First-principles data

Crystal & Symmetry & Method & Result \\
\hline
MnPt4Co2Ni2 & Immm & PBEsol & cell volume (18 atoms) 232.0 Å³ \\
PbCd3S4 & Cm & HSE06 & cell volume (Z = 4) 878.6 Å³; volume per atom 27.46 Å³ \\